First-principles data

At the r2SCAN level, Sr5B4TeO14 (P4/mnc) shows a formation energy of -2.77 eV atom⁻¹.
At the r2SCAN+rVV10 level, C12H10Cl3N2Sb (P-1) shows an average volume per atom of 11.9 Å3/atom.
At the r2SCAN's bands fitted to HSE06's (with spin-orbit coupling) level, TlCuPSe3 (P21/c) shows a HSE06+SOC band gap of the bands used of 1.98 eV.
At the r2SCAN level, a HfAu9(0 0 1) slab (C2/m) shows a surface formation energy of 0.98 J/m^2.
At the r2SCAN + SOC level, p-type transport in calcium nitride (Ca3N2) (C2/m) shows a thermoelectric power at 900 K and a carrier density of 1e+18 cm⁻³ of 760 μV/K, a thermoelectric power at 900 K and a carrier density of 1e+19 cm⁻³ of 561 μV/K and a thermoelectric power at 900 K and a carrier density of 1e+20 cm⁻³ of 364 μV/K.
According to r2SCAN, CaAg8Zn2 (C2/m) has a formation energy of -0.07 eV atom⁻¹.
At the r2SCAN+rVV10 level, cubic HfO2(110) with a trigonal SiO2(10-10) overlayer shows a closest atomic contact across the interface of 1.62 Å.
At the r2SCAN+rVV10 level, LiSbOS (Pca21) shows an antimony 5s occupation number per atom of 1.6, a centroid of the occupied Sb 5s PDOS (E_VBM = 0) of -7.18 eV, an antimony 5p occupation number per atom of 1.9, a centroid of the occupied Sb 5p PDOS (E_VBM = 0) of -3.32 eV, an oxygen 2p occupation number per atom of 5.2 and a centroid of the occupied O 2p PDOS (E_VBM = 0) of -2.70 eV.